Within r2SCAN+rVV10, Ca(001) on ZrC(001) (rock salt structure) is found to have a work of separation of 1.35 J/m², a work of adhesion (at most twice the metal's surface energy) of 1.10 J/m², a contact angle of 0 degrees and a spacing of 2.48 Å.
rhombohedral Ba₃As₂O₈(0001) on a cubic MgRh₂O₄(111) substrate was studied in r2SCAN+rVV10, where its work of separation equals 1.90 J/m², its shortest distance across equals 2.00 Å and its interface dipole equals -1.35 eV.
Within r2SCAN+rVV10, hexagonal WN(101̄2) on a trigonal CaMg₂Sb₂(0001) substrate (remark: this method failed a lab check: work of separation) is found to have a work of separation of 2.06 J/m².
WC-type MoP(0001) on a rhombohedral Bi₂Te₂S(0001) substrate was studied in r2SCAN+rVV10 (remark: this method failed a lab check: work of separation), where its work of separation equals 2.24 J/m².